r2SCAN meta-GGA gives HfS3 in P2_1/m a formation enthalpy of -1.37 eV/atom.